DFT results

HSE06 gives BiCa2I (space group No. 141) a theoretical minimum direct band gap of 1.62 eV. HSE06 gives LiZnGaP2 (space group P-4m2) a theoretical minimum direct band gap of 1.69 eV.